compound & space group & functional & result \\
\hline
TaIrSn & P-4m2 & r2SCAN & unit cell volume 239.6 Å³; number of atoms in the cell 12; volume per atom 19.97 Å³ \\
Ca7Hg5O6Br12 & Pm & r2SCAN+rVV10 & unit cell volume (30 atoms) 740.7 Å³; volume per atom 24.69 Å³ \\
Cd2HgTe3 & P3m1 & PBE & unit cell volume (Z = 1) 216.9 Å³; volume per atom 36.15 Å³ \\
Ag & Im-3m & PET-OMat-S (machine-learned potential) & unit cell volume 35.81 Å³; number of atoms in the cell 2; volume per atom 17.90 Å³ \\
CaZrN2 & R-3m & PET-OMAD-S (machine-learned potential) & unit cell volume (hexagonal axes) 155.7 Å³; number of atoms in the cell 12 \\
M-fergusonite samarium niobate & - & r2SCAN+rVV10 & unit cell volume 307.0 Å³; number of formula units Z 4 \\
rock-salt aluminum nitride & - & HSE06 & unit cell volume (Z = 4) 65.44 Å³ \\
metatelluric acid & P2_1/c & r2SCAN+rVV10 & unit cell volume (Z = 2) 132.0 Å³ \\
InAlSb2 & F-43m & PBEsol & unit cell volume 2027 Å³; number of formula units Z 16 \\
Cu4GeO4 & C2/m & r2SCAN & unit cell volume (144 atoms) 1607 Å³; volume per atom 11.16 Å³ \\
Ni3Zn & P4/mmm & HSE06 & unit cell volume (Z = 1) 45.92 Å³ \\
Ag3Tl2BiO6 & C2/m & r2SCAN+D4 & unit cell volume (Z = 2) 402.5 Å³ \\
Al2C & P-3m1 & HSE06+D3(BJ) & unit cell volume 35.47 Å³; number of formula units Z 1 \\
ordered Sn0.25Ge0.125Si0.625 & P3m1 & SevenNet-l3i5 (machine-learned potential) & unit cell volume (16 atoms) 392.3 Å³; volume per atom 24.52 Å³ \\
HoRhGe2 & Immm & r2SCAN & unit cell volume 594.2 Å³; number of formula units Z 8 \\
TlIn7P8 & F-43m & r2SCAN+rVV10 & unit cell volume (Z = 4) 1644 Å³ \\
AgScSnO4 & I-4 & rVV10 & unit cell volume 256.7 Å³; number of formula units Z 2; volume per atom 18.34 Å³ \\
chalcopyrite copper indium diselenide & - & r2SCAN0 & unit cell volume 390.6 Å³; number of formula units Z 4 \\
CuHg2AlSe4 & I-4 & MACE-MPA-0 (machine-learned potential) & unit cell volume (16 atoms) 420.5 Å³ \\
KNiO6I & P312 & r2SCAN & unit cell volume 129.0 Å³; number of formula units Z 1 \\
La6Mg19Al4 & F-43m & r2SCAN & unit cell volume (116 atoms) 2920 Å³ \\
TiW2C2 & Immm & OFR2 & unit cell volume 116.8 Å³; number of atoms in the cell 10 \\
Ti8Si5C & I-4 & r2SCAN & unit cell volume (Z = 2) 412.7 Å³; volume per atom 14.74 Å³ \\
B2 BePd & Pm-3m & r2SCAN & unit cell volume 22.43 Å³; number of formula units Z 1; volume per atom 11.22 Å³ \\